Computed values

Compound & Space group & Functional & Result \\
\hline
Sc4Pd3Pt & R-3m & r2SCAN & energy above hull (E$_{hull}$) 0.0 meV/atom; cohesive energy 5.28 eV atom⁻¹; DOS at E$_{F}$ 0.60 per eV per atom; γ$_{band}$ 11.36 mJ/(mol K²); calculated density 8.09 g cm⁻³; formation energy per atom including spin-orbit coupling -1.015 eV atom⁻¹ \\
SrZn$_{2}$In$_{5}$ & No. 71 & r2SCAN & energy above hull (E$_{hull}$) 76 meV/atom; cohesive energy 2.29 eV atom⁻¹; DOS at E$_{F}$ 0.35 per eV per atom; γ$_{band}$ 6.64 mJ/(mol K²); calculated density 6.59 g cm⁻³ \\
BaCoPuSe$_{3}$ & No. 63 & r²SCAN+rVV10 & energy above hull (E$_{hull}$) 35 meV/atom; cohesive energy 4.80 eV atom⁻¹; DOS at E$_{F}$ 0.04 per eV per atom; γ$_{band}$ 0.54 mJ/(mol K²); calculated density 7.12 g cm⁻³; formation energy per atom including spin-orbit coupling -1.608 eV atom⁻¹ \\
YRhAg & No. 194 & r2SCAN & energy above hull (E$_{hull}$) 101 meV/atom; cohesive energy 4.63 eV atom⁻¹; DOS at E$_{F}$ 0.52 per eV per atom; γ$_{band}$ 3.66 mJ/(mol K²); calculated density 8.59 g cm⁻³ \\
FePdAu & No. 12 & r2SCAN & energy above hull (E$_{hull}$) 59 meV/atom; cohesive energy 4.11 eV atom⁻¹; DOS at E$_{F}$ 0.43 per eV per atom; γ$_{band}$ 3.03 mJ/(mol K²); calculated density 13.1 g cm⁻³; formation energy per atom including spin-orbit coupling -0.057 eV atom⁻¹ \\
Np$_{2}$SnF$_{11}$ & No. 72 & r²SCAN+U & energy above hull (E$_{hull}$) 119 meV/atom; DOS at E$_{F}$ 0.44 per eV per atom; γ$_{band}$ 14.7 mJ/(mol K²); calculated density 5.90 g cm⁻³; electronic density of states N(E$_{F}$) with SO coupling 0.45 per eV per atom \\
Pd$_{8}$Ga$_{2}$Al & No. 12 & r2SCAN & energy above hull (E$_{hull}$) 44 meV/atom; cohesive energy 4.38 eV atom⁻¹; DOS at E$_{F}$ 0.36 per eV per atom; γ$_{band}$ 9.2 mJ/(mol K²); calculated density 10.43 g cm⁻³ \\
SrCaZn$_{4}$ & No. 44 & r2SCAN & energy above hull (E$_{hull}$) 8 meV/atom; cohesive energy 1.90 eV atom⁻¹; DOS at E$_{F}$ 0.50 per eV per atom; γ$_{band}$ 7.14 mJ/(mol K²); calculated density 4.89 g cm⁻³ \\
Ac$_{5}$Sn$_{2}$O$_{12}$ & No. 12 & r2SCAN & energy above hull (E$_{hull}$) 37 meV/atom; cohesive energy 6.06 eV atom⁻¹; DOS at E$_{F}$ 0.54 per eV per atom; γ$_{band}$ 24.3 mJ/(mol K²); calculated density 7.93 g cm⁻³; formation energy per atom including spin-orbit coupling -2.997 eV atom⁻¹ \\
GaHf$_{4}$Se$_{8}$ & No. 166 & r²SCAN+rVV10 & energy above hull (E$_{hull}$) 66 meV/atom; cohesive energy 5.31 eV atom⁻¹; DOS at E$_{F}$ 0.31 per eV per atom; γ$_{band}$ 9.5 mJ/(mol K²); calculated density 7.03 g cm⁻³; formation energy per atom including spin-orbit coupling -1.358 eV atom⁻¹ \\
La$_{3}$CSb & No. 194 & r²SCAN+rVV10 & energy above hull (E$_{hull}$) 0.0 meV/atom; cohesive energy 5.42 eV atom⁻¹; DOS at E$_{F}$ 0.72 per eV per atom; γ$_{band}$ 8.45 mJ/(mol K²); calculated density 6.77 g cm⁻³; formation energy per atom including spin-orbit coupling -0.780 eV atom⁻¹ \\
Zr$_{5}$Co & No. 8 & r2SCAN & energy above hull (E$_{hull}$) 86 meV/atom; cohesive energy 5.55 eV atom⁻¹; DOS at E$_{F}$ 1.11 per eV per atom; γ$_{band}$ 15.66 mJ/(mol K²); calculated density 6.75 g cm⁻³ \\
Mg$_{3}$BiN & No. 12 & r2SCAN & energy above hull (E$_{hull}$) 129 meV/atom; cohesive energy 2.95 eV atom⁻¹; DOS at E$_{F}$ 0.19 per eV per atom; γ$_{band}$ 2.25 mJ/(mol K²); calculated density 5.06 g cm⁻³; formation energy per atom including spin-orbit coupling -0.492 eV atom⁻¹ \\
Zr$_{3}$C$_{2}$S & No. 194 & r2SCAN & energy above hull (E$_{hull}$) 0.0 meV/atom; cohesive energy 7.25 eV atom⁻¹; DOS at E$_{F}$ 0.18 per eV per atom; γ$_{band}$ 2.46 mJ/(mol K²); calculated density 6.19 g cm⁻³ \\
Sr$_{2}$GaSn$_{3}$ & No. 8 & r2SCAN & energy above hull (E$_{hull}$) 76 meV/atom; cohesive energy 3.25 eV atom⁻¹; DOS at E$_{F}$ 0.36 per eV per atom; γ$_{band}$ 5.04 mJ/(mol K²); calculated density 5.53 g cm⁻³; formation energy per atom including spin-orbit coupling -0.545 eV atom⁻¹ \\
Ca$_{2}$Mn$_{2}$Zn$_{15}$ & No. 166 & r2SCAN & energy above hull (E$_{hull}$) 19 meV/atom; cohesive energy 1.91 eV atom⁻¹; DOS at E$_{F}$ 0.35 per eV per atom; γ$_{band}$ 15.8 mJ/(mol K²); calculated density 6.43 g cm⁻³ \\
La3Pt2In3 & P-62m & r2SCAN & energy above hull (E$_{hull}$) 42 meV/atom; cohesive energy 4.75 eV atom⁻¹; DOS at E$_{F}$ 0.65 per eV per atom; γ$_{band}$ 12.32 mJ/(mol K²); calculated density 9.03 g cm⁻³; formation energy per atom including spin-orbit coupling -0.942 eV atom⁻¹ \\
CaNiIrP$_{2}$ & No. 119 & r2SCAN & energy above hull (E$_{hull}$) 122 meV/atom; cohesive energy 4.98 eV atom⁻¹; DOS at E$_{F}$ 0.62 per eV per atom; γ$_{band}$ 7.25 mJ/(mol K²); calculated density 7.78 g cm⁻³; formation energy per atom including spin-orbit coupling -0.848 eV atom⁻¹ \\
η-carbide W$_{6}$Ni$_{6}$C & - & r2SCAN & energy above hull (E$_{hull}$) 3 meV/atom; cohesive energy 6.48 eV atom⁻¹; DOS at E$_{F}$ 0.83 per eV per atom; γ$_{band}$ 25.5 mJ/(mol K²); calculated density 15.31 g cm⁻³; formation energy per atom including spin-orbit coupling -0.055 eV atom⁻¹ \\
Mg$_{3}$Pd$_{4}$Zn & No. 139 & r2SCAN & energy above hull (E$_{hull}$) 7 meV/atom; cohesive energy 3.56 eV atom⁻¹; DOS at E$_{F}$ 0.31 per eV per atom; γ$_{band}$ 5.76 mJ/(mol K²); calculated density 7.72 g cm⁻³ \\
MnPdTe$_{3}$ & No. 6 & r²SCAN+rVV10 & energy above hull (E$_{hull}$) 144 meV/atom; cohesive energy 3.38 eV atom⁻¹; DOS at E$_{F}$ 0.41 per eV per atom; γ$_{band}$ 4.85 mJ/(mol K²); calculated density 7.08 g cm⁻³; formation energy per atom including spin-orbit coupling -0.290 eV atom⁻¹ \\
LaRhPtGe2 & P4/nmm & r2SCAN & energy above hull (E$_{hull}$) 0.0 meV/atom; cohesive energy 5.59 eV atom⁻¹; DOS at E$_{F}$ 0.39 per eV per atom; γ$_{band}$ 4.60 mJ/(mol K²); calculated density 10.17 g cm⁻³; formation energy per atom including spin-orbit coupling -1.023 eV atom⁻¹ \\
SrCoSi$_{2}$ & No. 166 & r2SCAN & energy above hull (E$_{hull}$) 58 meV/atom; cohesive energy 4.42 eV atom⁻¹; DOS at E$_{F}$ 0.48 per eV per atom; γ$_{band}$ 4.52 mJ/(mol K²); calculated density 4.50 g cm⁻³ \\
BaMgAgAl$_{2}$ & No. 44 & r2SCAN & energy above hull (E$_{hull}$) 36 meV/atom; cohesive energy 2.99 eV atom⁻¹; DOS at E$_{F}$ 0.47 per eV per atom; γ$_{band}$ 5.50 mJ/(mol K²); calculated density 4.29 g cm⁻³ \\